formula; symmetry; method; result
MoAl; Cmmm, No. 65; GGA-PBE; "cell volume V 61.29 Å³; number of formula units Z 2"
BiTeF; P63mc; r²SCAN+rVV10; "cell volume V 161.2 Å³; number of atoms in the cell 6"